DFT results

Q: What does SCAN+rVV10 give for Pt4VSi5 (space group P3m1, No. 156) ((0001) biaxial strain, ε = +1.6%)?
A: The volume is 16 Å3/atom.

Q: What does DFT (r2SCAN) give for MgNi2Sb (space group Fm-3m)?
A: The intensity reflection coefficient at 450 nm is 45 %, the intensity reflection coefficient at 550 nm is 62 %, the intensity reflection coefficient at 633 nm is 55 % and the intensity reflection coefficient at 650 nm is 53 %.

Q: What does DFT (r2SCAN) give for L10 NiCo (space group P4/mmm, No. 123)?
A: The bare intraband plasma frequency ħω_p is 7.38 eV, the lowest principal unscreened plasma frequency is 7.14 eV, the lowest-energy plasmon is 11.81 eV, the localised surface plasmon Q factor (−ε_1/ε_2) for 633 nm light is 0.39, the percentage of solar radiation absorbed by an opaque slab is 29 % and the VLT (10 nm film) is 17 %.

Task: estimate the r2SCAN+rVV10 result for URbOSe2 (space group P2_1/m, No. 11).
Answer: V_zz at the Rb nucleus 3.01 ×10²¹ V/m², (V_xx − V_yy)/V_zz at the Rb site 0.18, absolute value of the nuclear quadrupole coupling constant of rubidium 9.73 MHz, highest NQR transition frequency for Rb 4.89 MHz, V_zz at the O nucleus -1.08 ×10²¹ V/m² and (V_xx − V_yy)/V_zz at the O site 0.12

Task: estimate the DFT (r2SCAN) result for Sn3Mg4Ba2Sb (space group P-4m2, No. 115).
Answer: ω_p 4.08 eV, Fermi-surface rms average of v_F 10.2 ×10⁵ m/s, figure of merit ρ_0λ 34.5 ×10⁻¹⁶ Ω m², smallest intraband plasma frequency 0.43 eV, maximum plasma frequency 4.99 eV and ρλ product along the best axis 23.1 ×10⁻¹⁶ Ω m²

Task: estimate the hybrid DFT (HSE06) result for Sr8Bi6PaSbO24 (space group P-1).
Answer: calculated VBM–CBM gap 1.4 eV

Q: What does r2SCAN, of the electrons alone, at long wavelengths give for ordered Sc0.5Al0.5N (space group Pmc2_1, No. 26)?
A: The birefringence Δn is 0.082 and the refractive index is 2.318.

Task: estimate the DFT (r2SCAN) result for Rb2Am3O6 (space group C2/m).
Answer: average Bader volume per Rb atom 26.5 Å^3, average Bader volume per Am atom 18.1 Å^3 and average Bader volume per O atom 16.8 Å^3

Task: estimate the DFT (r2SCAN) result for AgTeF6 (space group P-31c, No. 163).
Answer: mean net atomic charge of Ag from Bader analysis 0.99 e, mean net atomic charge of Te from Bader analysis 3.13 e and mean net atomic charge of F from Bader analysis -0.69 e

Task: estimate the DFT (r2SCAN) result for epsilon-Ti2N.
Answer: optical absorption per unit volume of a small spherical particle in water between 400 and 700 nm 15 μm²/μm³ and optical absorption per unit volume of a small spherical particle in water between 700 and 1350 nm 6.4 μm²/μm³

Task: estimate the DFT (r2SCAN) result for Cu2RuTa (space group I4/mmm, No. 139).
Answer: density of electronic states at ε_F 0.41 per eV per atom

Task: estimate the DFT (r2SCAN) result for Pt2Mg5Ba (space group Immm, No. 71).
Answer: calculated energy gap including spin-orbit interaction 0.00 eV

Q: What does DFT (r2SCAN) give for VCsOF4 (space group Pnma, No. 62)?
A: The frequency of the strongest IR mode is 625 cm⁻¹, the band strength A of the most intense IR absorption is 678 km/mol, the summed IR intensity ΣI_IR is 2137 km/mol and the highest longitudinal-optic (LO) polar mode frequency is 1086 cm⁻¹.

Task: estimate the DFT (r2SCAN) result for ZrBa2GeO6 (space group Fm-3m, No. 225).
Answer: splitting of the top two valence bands 0.00 eV

Task: estimate the r2SCAN with spin–orbit coupling result for electrons in BaCaAs2 (space group P-6m2) (remark: The undoped crystal's own electrons and holes change the coefficient by 10 μV/K or more up to 10¹⁸ per cm³ at 300 K, up to 10¹⁹ at 600 K and up to 10¹⁹ at 900 K, and the second set's often at heavier doping and lower temperature too. Those values hang on the gap, and on giving electrons and holes the same relaxation time. r2SCAN usually makes a gap too narrow. HSE06 gives these bands a gap of 0.44 eV).
Answer: Seebeck coefficient (1e+18 cm⁻³ doping, 300 K) -296 μV/K, Seebeck coefficient (1e+19 cm⁻³ doping, 300 K) -186 μV/K and Seebeck coefficient (1e+20 cm⁻³ doping, 300 K) -61 μV/K

Q: What does r2SCAN+rVV10 give for Cs2PS5 (space group P-1, No. 2)?
A: The effective electron mass at 3° to the a direction is 1.7 mₑ and the m_e* at 3° from the (010) plane normal is 13 mₑ.

Q: What does DFT (r2SCAN) give for Ni3ZnSi2 (space group P6/mmm)?
A: The VLT (10 nm film) is 29 %, the spectral extent of optical hyperbolicity is 0.00 eV and the absorptive part ε_2 of the interband dielectric function averaged from 800 to 2500 nm is 24.

Task: estimate the r2SCAN with spin–orbit coupling result for electron transport in Ti3La2Li2O10 (space group I4/mmm, No. 139).
Answer: maximum power factor divided by relaxation time at 300 K with a Seebeck coefficient magnitude of at least 100 μV/K 4.4 ×10¹⁰ W/(m K² s), maximum power factor divided by relaxation time at 600 K with a Seebeck coefficient magnitude of at least 100 μV/K 9.1 ×10¹⁰ W/(m K² s) and maximum power factor divided by relaxation time at 900 K with a Seebeck coefficient magnitude of at least 100 μV/K 22 ×10¹⁰ W/(m K² s)

Task: estimate the hybrid DFT (HSE06) result for K2Mo2O5(C2O4)2·2H2O (space group P2_1/c, No. 14).
Answer: high-frequency dielectric constant 2.69, refractive index 1.64, birefringence Δn 0.205, reflectance R (hν < E_g) 0.059 and electronic contribution to the polarizability 29.0 Å³ per formula unit

Task: estimate the DFT (r2SCAN) result for Zn3NiSc (space group Pm-3m, No. 221).
Answer: V_zz at the Sc nucleus 3.10 ×10²¹ V/m², (V_xx − V_yy)/V_zz at the Sc site 0.00, absolute value of the nuclear quadrupole coupling constant of scandium 16.5 MHz, highest NQR transition frequency for Sc 3.54 MHz, V_zz at the Ni nucleus -0.88 ×10²¹ V/m² and (V_xx − V_yy)/V_zz at the Ni site 0.00

Q: What does r2SCAN+rVV10 give for HgTl4I6 (space group P4/mnc, No. 128)?
A: The n(Tl 6s) per atom summed over filled states is 1.9, the occupied Tl 6s band center relative to the valence band maximum is -4.12 eV, the n(Tl 6p) per atom summed over filled states is 1.0, the n(Hg 5d) per atom summed over filled states is 10, the occupied Hg 5d band center relative to the valence band maximum is -6.52 eV and the n(I 5p) per atom summed over filled states is 5.3.

Q: What does DFT (r2SCAN) give for a B2 IrLu(110) slab (space group Pm-3m, No. 221)?
A: The WF is 4.0 eV.

Task: estimate the hybrid DFT (HSE06) result for a Zn2Hf3(110) slab (space group P4/mmm, No. 123) (4.6 Å thin film) (remark: doubtful: it includes the strain energy of another functional's geometry).
Answer: surface energy 1.9 J m⁻²

Q: What does DFT (PBEsol) give for Ni4Rh (space group I4/mmm, No. 139)?
A: The compression modulus is 232 GPa.